First-principles data

Q: What does r2SCAN meta-GGA give for Bi2ScAlO6 [P21/c, No. 14]?
A: The bulk modulus K is 181 GPa.

Task: estimate the DFT (PBEsol) result for PdRhIn2 [P4/mmm, No. 123].
Answer: bulk modulus K 155 GPa

Task: estimate the r2SCAN meta-GGA result for Ca2VPt3Si4 [P-4m2].
Answer: bulk modulus K 128 GPa

Task: estimate the r2SCAN meta-GGA result for Fe3Co2Al3 [R3m, No. 160].
Answer: bulk modulus K 165 GPa

Q: What does r2SCAN meta-GGA give for MnPd3Ga [C2/c]?
A: The bulk modulus K is 155 GPa.

Q: What does r2SCAN+rVV10 give for Mg2In2Bi [P-1]?
A: The bulk modulus K is 45 GPa.

Task: estimate the r2SCAN+rVV10 result for Li2CaSiTe4 [I-42m, No. 121].
Answer: bulk modulus K 30 GPa

Task: estimate the HSE06 hybrid DFT result for BeCu2I4 [I-42m, No. 121].
Answer: bulk modulus K 22 GPa

Task: estimate the r2SCAN meta-GGA result for La8Ir3PdAu4 [R-3m, No. 166].
Answer: bulk modulus K 65 GPa

Q: What does r2SCAN meta-GGA give for La4B2N5 [C2/m, No. 12]?
A: The bulk modulus K is 138 GPa.

Q: What does DFT (PBEsol) give for W2IrPt [I4/mmm]?
A: The bulk modulus K is 347 GPa.

Task: estimate the r2SCAN+rVV10 result for LiNdTi2O6 [Pmc21].
Answer: bulk modulus K 151 GPa

Task: estimate the r2SCAN meta-GGA result for Sc3RhIn3Sn2 [P-62m, No. 189].
Answer: bulk modulus K 82 GPa

Task: estimate the r2SCAN meta-GGA result for Pd2MnSn [Fm-3m, No. 225].
Answer: bulk modulus K 141 GPa

Q: What does r2SCAN+rVV10 give for Y3Sb2As [I4/mmm, No. 139]?
A: The bulk modulus K is 70 GPa.

Task: estimate the r2SCAN meta-GGA result for LiH2C5O4 [P-1, No. 2].
Answer: bulk modulus K 19 GPa

Task: estimate the r2SCAN meta-GGA result for Dy2Ni12As7 [P-6, No. 174].
Answer: bulk modulus K 161 GPa

Q: What does PET-OMAD-S (machine-learned potential) give for TiIrRhPt [Pmmm, No. 47]?
A: The bulk modulus K is 260 GPa.

Task: estimate the SevenNet-0 (machine-learned potential) result for NbIrCo2 [Ama2].
Answer: bulk modulus K 217 GPa

Task: estimate the r2SCAN meta-GGA result for Mg2Pd3Zn4 [C2/m, No. 12].
Answer: bulk modulus K 111 GPa

Q: What does r2SCAN meta-GGA give for LiNi4Zn8 [I4/mmm]?
A: The bulk modulus K is 106 GPa.

Task: estimate the r2SCAN meta-GGA result for Ca2Sc3S6 [C2/m, No. 12].
Answer: bulk modulus K 67 GPa

Task: estimate the r2SCAN meta-GGA result for CuZnRhF6 [P42nm, No. 102].
Answer: bulk modulus K 111 GPa

Q: What does HSE06 hybrid DFT give for Lu2CoNi3 [R-3m, No. 166]?
A: The bulk modulus K is 94 GPa.